Calculated properties

cubic CoSr$_{2}$PO$_{6}$ (Fm-3m, no. 225) by DFT-r2SCAN => volume of the conventional unit cell 422.6 Å³, number of formula units Z 4
monoclinic PtHfSe$_{4}$ (P2/m, no. 10) by optB88-vdW => volume of the conventional unit cell (6 atoms) 143.8 Å³
orthorhombic AuCsS$_{2}$ (Cmcm, no. 63) by MACE-MPA-0 (machine-learned potential) => volume of the conventional unit cell (Z = 4) 620.1 Å³
tetragonal Zn$_{2}$Tc$_{5}$W$_{7}$Si$_{22}$ (P4/mmm, no. 123) by DFT-r2SCAN => volume of the conventional unit cell (Z = 1) 475.9 Å³
orthorhombic MnPr$_{2}$TlTe$_{5}$ (Pbam, no. 55) by DFT-r2SCAN => volume of the conventional unit cell 1205 Å³, number of formula units Z 4
ScRh3 (Pm-3m) by SCAN => volume of the conventional unit cell 59.12 Å³, number of formula units Z 1
hexagonal-diamond Ge by MACE-MPA-0 (machine-learned potential) => volume of the conventional unit cell 94.28 Å³, number of atoms in the cell 4
orthorhombic HgCdSe$_{2}$ (Pmn2$_{1}$, no. 31) by DFT-PBE => volume of the conventional unit cell 242.0 Å³, number of atoms in the cell 8